DFT results

Crystal & Symmetry & Method & Remark & Result \\
\hline
hexagonal Ta4GaSiN2 & No. 187 & GGA-PBEsol & - & volume of the unit cell (Z = 1) 106.1 Å³ \\
CeIrCoSi2 & I-4m2 & LDA & - & conventional cell volume 154.3 Å³; number of atoms in the cell 10 \\
RuO2 & P42/mnm & LDA & - & cell volume V (Z = 2) 60.18 Å³ \\
rock-salt YSb & - & r²SCAN & - & unit-cell volume (Z = 4) 239.7 Å³ \\
WFe4 & I4/mmm & HISS & doubtful: it relaxed to a cell whose proportions differ from the given one's by over 8% & unit cell volume 134.6 Å³; number of atoms in the cell 10; volume per atom 13.46 Å³ \\
tetragonal YCoC & No. 131 & GGA-PBE & - & unit cell volume (6 atoms) 91.20 Å³; volume per atom 15.20 Å³ \\
monoclinic ordered Ta0.25Nb0.75P & No. 12 & GGA-PBEsol & - & volume of the conventional unit cell 254.6 Å³; number of atoms in the cell 16 \\
MgTi2Pd3 & P4/mmm & HSE06 & - & unit cell volume 93.07 Å³; number of atoms in the cell 6; volume per atom 15.51 Å³ \\
rhombohedral Tl2Zn3Mo6O16 & No. 166 & r²SCAN & - & unit-cell volume (hexagonal axes, Z = 3) 1085 Å³ \\
tetragonal BaLaMg2Ni & No. 123 & r²SCAN & - & unit cell volume (5 atoms) 146.2 Å³ \\
Heusler Co2TaAl & - & r²SCAN & - & unit-cell volume 207.5 Å³; number of formula units Z 4; volume per atom 12.97 Å³ \\
InGa2AlS6 & C2/c & r²SCAN+SOC & - & unit cell volume 815.7 Å³; number of formula units Z 4 \\
monoclinic HfZr2VN4 & No. 10 & GGA-PBEsol & - & unit cell volume (8 atoms) 87.76 Å³ \\
tetragonal AlGa2PBi2 & No. 119 & LDA & - & unit cell volume (Z = 2) 319.6 Å³ \\
monoclinic ordered Si0.125Ge0.875 & No. 8 & r²SCAN & - & cell volume (16 atoms) 358.6 Å³; volume per atom 22.41 Å³ \\
EuMnSe2 & Pnma & PBE+U & - & cell volume (16 atoms) 467.2 Å³ \\
bct In & - & PBE+D3(BJ) & - & cell volume 52.63 Å³; number of atoms in the cell 2 \\
C7H9NO2S & P1 & r²SCAN+rVV10 & - & conventional cell volume 374.8 Å³; number of atoms in the cell 40 \\
monoclinic HgClI & No. 11 & rev-vdW-DF2 & - & conventional cell volume 206.3 Å³; number of formula units Z 2 \\
monoclinic Zr2Nb2C3 & No. 12 & HSE06 & - & volume of the conventional unit cell (14 atoms) 190.2 Å³; volume per atom 13.59 Å³ \\
trigonal Hf6GeAs2 & No. 143 & PET-MAD-S 1.6 (machine-learned potential) & - & unit cell volume 344.7 Å³; number of atoms in the cell 18 \\
Rh2Mo3O12 & R-3 & r²SCAN+U & - & cell volume V (hexagonal axes) 1714 Å³; number of formula units Z 6 \\
triclinic Cd4Si3GeP4As4 & No. 1 & GGA-PBEsol & - & cell volume V 361.8 Å³; number of formula units Z 1 \\
Ge5C & P3m1 & vdW-DF2 & - & conventional cell volume (Z = 1) 132.3 Å³ \\
tetragonal Pt4AlSi & No. 123 & GGA-PBEsol & - & cell volume 92.94 Å³; number of atoms in the cell 6 \\
rhombohedral SrThN2 & No. 166 & r²SCAN & - & unit cell volume (hexagonal axes) 219.5 Å³; number of formula units Z 3; volume per atom 18.29 Å³ \\
antiperovskite Sc3BPb & - & LAK & - & volume of the conventional unit cell (Z = 1) 105.9 Å³ \\
monoclinic Na2AgBi3ZrS8 & No. 12 & HSE06 & - & conventional cell volume (30 atoms) 728.5 Å³; volume per atom 24.28 Å³ \\
ε-CoSi & - & PET-OMat-S (machine-learned potential) & - & unit-cell volume (8 atoms) 86.87 Å³; volume per atom 10.86 Å³ \\
trigonal In2RuO5 & No. 164 & r²SCAN & - & cell volume (8 atoms) 101.4 Å³ \\
SrIn2S4 & Fddd & HSE06 & - & conventional cell volume (Z = 32) 5900 Å³; volume per atom 26.34 Å³ \\
HfNbP & P-62m & GGA-PBEsol & - & volume of the unit cell 147.0 Å³; number of formula units Z 3; volume per atom 16.33 Å³ \\